Calculated properties

[r2SCAN+rVV10] C6H6ClCuNO3 [P-1]: conduction-band effective mass = 43.00 m_0
[r2SCAN meta-GGA] Hf₃AgK₃S₈ [R-3m]: conduction-band effective mass = 0.77 m_0
[MGGAC] half-Heusler IrTiSb [F-43m]: conduction-band effective mass = 0.68 m_0
[rVV10] C₇H₆FN₃O₄S₂ [P1] (remark: doubtful): conduction-band effective mass = 5.27 m_0
[r2SCAN meta-GGA] YLi₂AsO [P4/mmm]: conduction-band effective mass = 0.08 m_0
[rev-vdW-DF2] ScGe₂SbTe₅ [P3m1], at 2 gigapascals (remark: doubtful: the gap is so narrow that the bands may be inverted): conduction-band effective mass = 0.51 m_0
[r2SCAN meta-GGA] Mg₃SeS₂ [Immm]: conduction-band effective mass = 0.34 m_0
[r2SCAN meta-GGA] RuZrLi₄O₆ [C2]: conduction-band effective mass = 5.20 m_0